Crystal, Space group, Theory, Result
triclinic Zn₁₅CoW₈O₃₂, "P1, #1", r²SCAN+U, volume of the conventional unit cell (56 atoms) 749.3 Å³; volume per atom 13.38 Å³
Sc3S4, Cmmm, r²SCAN, volume of the conventional unit cell (Z = 2) 279.2 Å³
tetragonal Cd₂ZnTe₃, "I4̄m2, #119", AM05, volume of the conventional unit cell 390.5 Å³; number of formula units Z 2
tetragonal ScAgTi₂O₆, "I4̄2m, #121", LDA, volume of the conventional unit cell (Z = 2) 206.8 Å³
CePt3, Pm-3m, r²SCAN, volume of the conventional unit cell (4 atoms) 71.28 Å³; volume per atom 17.82 Å³
orthorhombic Ba(OH)₂·H₂O, "Pnn2, #34", r²SCAN+rVV10, volume of the conventional unit cell 164.0 Å³; number of atoms in the cell 16; volume per atom 10.25 Å³
monoclinic Zr₂TiSe₆, "C2/m, #12", r²SCAN+D3(BJ), volume of the conventional unit cell 437.5 Å³; number of atoms in the cell 18
tetragonal YHfIr₂Al, "I4̄m2, #119", r²SCAN, volume of the conventional unit cell 196.8 Å³; number of formula units Z 2
cubic Cs₂AuInBr₆, "Fm3̄m, #225", AM05, volume of the conventional unit cell 1327 Å³; number of formula units Z 4; volume per atom 33.18 Å³
tetragonal Pb₂BiNbO₆, "P4/mmm, #123", GGA-PBEsol, volume of the conventional unit cell (10 atoms) 149.8 Å³
AgCu2I4, P-42m, r²SCAN+rVV10, volume of the conventional unit cell (Z = 1) 219.5 Å³; volume per atom 31.36 Å³
monoclinic Ti₄VC₅, "C2/m, #12", r²SCAN, volume of the conventional unit cell 197.0 Å³; number of atoms in the cell 20; volume per atom 9.850 Å³
monoclinic Zr₄VCr₂N₇, "C2/m, #12", MACE-MPA-0 (machine-learned potential), volume of the conventional unit cell 304.4 Å³; number of formula units Z 2
rhombohedral In₂Al₅As₄Bi₃, "R3m, #160", revPBE0+SOC, volume of the conventional unit cell (hexagonal axes) 1198 Å³; number of formula units Z 3
Cd3Zn3S4Se2, C2/m, PBEsol+D3, volume of the conventional unit cell 436.6 Å³; number of formula units Z 2
monoclinic ZrSc₅C₃, "Cm, #8", GGA-PBEsol, volume of the conventional unit cell 307.2 Å³; number of formula units Z 2
trigonal BiCuInSe₄, "P3m1, #156", r²SCAN+rVV10, volume of the conventional unit cell (70 atoms) 1744 Å³
Rb3Ca2Mo2O8(AsO4), C2/c, r²SCAN, volume of the conventional unit cell (80 atoms) 1400 Å³
monoclinic BeHg₃Te₃S, "Pm, #6", GGA-PBEsol, volume of the conventional unit cell 231.1 Å³; number of atoms in the cell 8
orthorhombic MgCuZn, "Imma, #74", SevenNet-0 (machine-learned potential), volume of the conventional unit cell (12 atoms) 184.2 Å³
rhombohedral TiNb₂C₂, "R3̄m, #166", MACE-MPA-0 (machine-learned potential), volume of the conventional unit cell (hexagonal axes) 186.8 Å³; number of formula units Z 3; volume per atom 12.45 Å³
LaPO4, I41/a, r²SCAN, volume of the conventional unit cell (24 atoms) 296.9 Å³; volume per atom 12.37 Å³
trigonal Nb₇MoC₄, "P3m1, #156", HSE, volume of the conventional unit cell 164.1 Å³; number of atoms in the cell 12; volume per atom 13.67 Å³
La2ScSb2, P4/mbm, r²SCAN+rVV10, volume of the conventional unit cell (Z = 2) 300.3 Å³; volume per atom 30.03 Å³
trigonal LiAgNpBr₆, "P3̄1c, #163", r²SCAN+rVV10, volume of the conventional unit cell (18 atoms) 515.2 Å³; volume per atom 28.62 Å³
trigonal LaSiAsO₆, "P312, #149", r²SCAN, volume of the conventional unit cell (9 atoms) 105.2 Å³
alpha-quartz SiO₂, "P3₁21, #152", Vashishta (force field), volume of the conventional unit cell 113.2 Å³; number of formula units Z 3
monoclinic Cu₂HfSe₃, "C2/m, #12", HSE, volume of the conventional unit cell 505.8 Å³; number of atoms in the cell 24
KSrNpBr6, P-31c, r²SCAN+rVV10, volume of the conventional unit cell 685.3 Å³; number of formula units Z 2
rhombohedral NiCuO₆, "R3̄, #148", GGA-PBEsol, volume of the conventional unit cell (hexagonal axes) 207.2 Å³; number of atoms in the cell 24
rhombohedral BaPdZn₂, "R3̄m, #166", optB88-vdW, "volume of the conventional unit cell (hexagonal axes, 12 atoms) 290.4 Å³"
w-BN, -, vdW-DF-cx, volume of the conventional unit cell 23.93 Å³; number of formula units Z 2